Calculated properties

derived from the Boltzmann equation for a metal (on r²SCAN's electron-phonon coupling, with PBEsol's spin-orbit correction) gives C3Hf2Ti2 (C2/m, #12) a phonon-limited resistivity–density product at 300 K of 185.5 μΩ cm g/cm³.